Simulation summary

r2SCAN+rVV10 gives IrTeSe4 (C2/m) a cell volume V (12 atoms) of 276.1 Å³.
OFR2 gives CoNiAs (P6̄2m, #189) a cell volume V of 106.1 Å³, a number of formula units Z of 3 and a volume per atom of 11.79 Å³.
PBEsol gives CoIn (Pm3̄m, #221) a cell volume V of 28.89 Å³, a number of atoms in the cell of 2 and a volume per atom of 14.44 Å³.
PBE predicts that LuFe₆Ge₆ (P6/mmm, #191) has a cell volume V (13 atoms) of 181.1 Å³.
r2SCAN+rVV10 gives Mg2Al2Te2S3 (P-3m1) a cell volume V (9 atoms) of 215.9 Å³.
r²SCAN gives cinnabar cadmium telluride a cell volume V (6 atoms) of 188.8 Å³ and a volume per atom of 31.46 Å³.
SevenNet-0 (machine-learned potential) predicts that TaNbSb₂O₁₀ (Amm2, #38) has a cell volume V of 491.3 Å³ and a number of formula units Z of 2.
r²SCAN predicts that CsCl-type SiRu has a cell volume V of 24.96 Å³ and a number of atoms in the cell of 2.
r²SCAN predicts that ScIn2N3 (P3m1) has a cell volume V (78 atoms) of 1168 Å³ and a volume per atom of 14.97 Å³.
r2SCAN+rVV10 gives Zn₂In₂S₅ (R3m, #160) a cell volume V (hexagonal axes) of 587.2 Å³ and a number of atoms in the cell of 27.
r2SCAN+rVV10 gives Na₃YU₂Te₆ (C2/m, #12) a cell volume V (24 atoms) of 776.4 Å³ and a volume per atom of 32.35 Å³.
r²SCAN predicts that K2PbIn2O6 (C2/m) has a cell volume V (Z = 2) of 353.5 Å³.